KInBr3 (P-3), Se on Br's site, site 6g at 0.09 0.39 0.12
functional: r2SCAN+rVV10 with HSE06 band edges
emission width at 300 K (electron capture at charge 0): 0.46 eV

Nb2O13Se4 (Pc), N_O defect, Wyckoff site 2a, x = 0.18, y = 0.01, z = 0.05
functional: r2SCAN with HSE06 band edges
emission width at 300 K (electron capture at charge 0): 0.75 eV

β-silicon nitride, Ag_i defect
functional: DFT-HSE06
emission width at 300 K (hole capture at charge 0): 0.63 eV

AsIn2P (I-42d), As_In defect
functional: r2SCAN+rVV10 with HSE06 band edges
emission width at 300 K (electron capture at charge +2): 0.26 eV

AgAlSe4Zn2 (I-42m), v_Ag defect
functional: r2SCAN with HSE06 band edges
remark: further charges may be stable
emission width at 300 K (electron capture at charge 0): 0.35 eV

Rb2S4SrTh (P2/m), v_S defect, on the 2m position with fractional coordinates 0.26, 0, 0.7
functional: r2SCAN+rVV10 with HSE06 band edges
remark: further charges may be stable
emission width at 300 K (hole capture at charge +1): 0.47 eV

CaSn2F6 (P-1), Ho on Ca's site
functional: r2SCAN+rVV10 with HSE06 band edges
emission width at 300 K (hole capture at charge 0): 0.64 eV

AlB3Ba3O9 (R-3), Be_B defect
functional: r2SCAN with HSE06 band edges
emission width at 300 K (electron capture at charge 0): 0.77 eV

Cd2SSe (P-4m2), Fe_Cd defect
functional: r2SCAN+rVV10 with HSE06 band edges
emission width at 300 K (hole capture at charge 0): 0.27 eV

BaSnF6 (barium hexafluorostannate) (R-3), Sb_Sn defect
functional: r2SCAN with HSE06 band edges
emission width at 300 K (hole capture at charge -1): 0.82 eV

Ca2O10Si2SnTi (P-1), N_O defect, atomic position 2i: 0.1, 0.68, 0.87
functional: r2SCAN with HSE06 band edges
remark: further charges may be stable
emission width at 300 K (electron capture at charge 0): 0.81 eV

AlInSb2 (I-42d), v_Sb defect
functional: r2SCAN+rVV10 with HSE06 band edges
remark: further charges may be stable
emission width at 300 K (electron capture at charge +1): 0.27 eV